Simulation summary

NiAuF (space group Pmn21) by DFT (r2SCAN) => heat capacity at constant volume (50 K) 23.4 J/(mol K), heat capacity at constant volume (100 K) 44.7 J/(mol K), heat capacity at constant volume (200 K) 62.4 J/(mol K), heat capacity at constant volume (298 K) 68.4 J/(mol K), heat capacity at constant volume (600 K) 73.2 J/(mol K), heat capacity at constant volume (1000 K) 74.1 J/(mol K)
SrAg6O4 (space group Pnna) by DFT (r2SCAN) => heat capacity at constant volume (50 K) 109 J/(mol K), heat capacity at constant volume (100 K) 165 J/(mol K), heat capacity at constant volume (200 K) 220 J/(mol K), heat capacity at constant volume (298 K) 245 J/(mol K), heat capacity at constant volume (600 K) 266 J/(mol K), heat capacity at constant volume (1000 K) 272 J/(mol K)
AgCd2InS4 (space group Cm) by r2SCAN+rVV10 => heat capacity at constant volume (50 K) 73.6 J/(mol K), heat capacity at constant volume (100 K) 121.6 J/(mol K), heat capacity at constant volume (200 K) 169.6 J/(mol K), heat capacity at constant volume (298 K) 184.8 J/(mol K), heat capacity at constant volume (600 K) 196.0 J/(mol K), heat capacity at constant volume (1000 K) 198.4 J/(mol K)
PtS2 (space group R-3m) by r2SCAN+rVV10 => heat capacity at constant volume (50 K) 12.0 J/(mol K), heat capacity at constant volume (100 K) 30.6 J/(mol K), heat capacity at constant volume (200 K) 56.1 J/(mol K), heat capacity at constant volume (298 K) 65.4 J/(mol K), heat capacity at constant volume (600 K) 72.3 J/(mol K), heat capacity at constant volume (1000 K) 73.8 J/(mol K) [observed: PtS2 (P-3m1): heat capacity = 65.9 J/(mol K) (298.15 K)]
Li2Ti3O7 (space group P2_1/m) by DFT (r2SCAN) => heat capacity at constant volume (50 K) 16 J/(mol K), heat capacity at constant volume (100 K) 68 J/(mol K), heat capacity at constant volume (200 K) 167 J/(mol K), heat capacity at constant volume (298 K) 218 J/(mol K), heat capacity at constant volume (600 K) 274 J/(mol K), heat capacity at constant volume (1000 K) 289 J/(mol K)
In3Te4 (space group R-3m) by r2SCAN+rVV10 => heat capacity at constant volume (50 K) 101.5 J/(mol K), heat capacity at constant volume (100 K) 148.4 J/(mol K), heat capacity at constant volume (200 K) 167.3 J/(mol K), heat capacity at constant volume (298 K) 171.5 J/(mol K), heat capacity at constant volume (600 K) 173.6 J/(mol K), heat capacity at constant volume (1000 K) 174.3 J/(mol K)
Zn(NO3)2 (space group Pa-3) by DFT (r2SCAN) => heat capacity at constant volume (50 K) 33.3 J/(mol K), heat capacity at constant volume (100 K) 77.4 J/(mol K), heat capacity at constant volume (200 K) 115.2 J/(mol K), heat capacity at constant volume (298 K) 138.6 J/(mol K), heat capacity at constant volume (600 K) 183.6 J/(mol K), heat capacity at constant volume (1000 K) 206.1 J/(mol K)
CsBa2Br5 (space group P21/c) by r2SCAN+rVV10 => heat capacity at constant volume (50 K) 127.2 J/(mol K), heat capacity at constant volume (100 K) 175.2 J/(mol K), heat capacity at constant volume (200 K) 192.8 J/(mol K), heat capacity at constant volume (298 K) 196.8 J/(mol K), heat capacity at constant volume (600 K) 198.4 J/(mol K), heat capacity at constant volume (1000 K) 199.2 J/(mol K)